Calculated properties

the Bethe-Salpeter equation (on r²SCAN's bands) predicts that monoclinic SbClF₂ (space group P2₁/m, monoclinic) has a BSE binding energy of the lowest singlet exciton of 1.248 eV, an E(first bright exciton) − E(S_1) of 77 meV, a total oscillator strength f_tot of the first bright exciton of 1.31 per nm³, a f_osc (first bright exciton, optimal polarization) of 3.9 per nm³ and a singlet–triplet exchange splitting of the lowest exciton of 1017.1 meV.
DFT-PBE gives cubic Rh₆CrZrC (space group F-43m, cubic) a mass density of 10.26 g cm⁻³, a formation energy ΔE_cp relative to the most competing phases of 38 meV atom⁻¹, a cohesive energy per atom of 6.16 eV/atom and a density of states at the Fermi level of 0.98 per eV per atom.
DFT (r2SCAN) predicts that EuIrIn4 (space group Cmcm) has a shear modulus of elasticity of 30.4 GPa and an E-modulus of 80 GPa.
r²SCAN+rVV10 predicts that tetragonal OsCs₂O₄Cl₂ (space group P-4, tetragonal) has a mass density of 3.82 g cm⁻³, a formation energy ΔE_cp relative to the most competing phases of 63 meV atom⁻¹ and a cohesive energy per atom of 4.23 eV/atom.
DFT (r2SCAN) gives orthorhombic RuNaF₄ (space group Fdd2, orthorhombic) a formation energy from the elements of -2.24 eV/atom.
r²SCAN+rVV10 gives SnClF (space group Pnma) a formation energy from the elements of -1.84 eV/atom.
DFT (LDA) gives cooperite (platinum monosulfide) ([001] axis strained uniaxially by -1.5%) (remark: doubtful) a hole effective mass m_h* harmonically averaged over directions of 0.321 m0.
PBEsol+SOC predicts that rock-salt niobium(IV) carbide (+1% (001) biaxial strain) has a D(E) averaged from about 0.2 eV below to about 0.2 eV above E_F of 0.363 states/eV per atom and a ⟨v_F⟩ of 8.065 10⁵ m/s.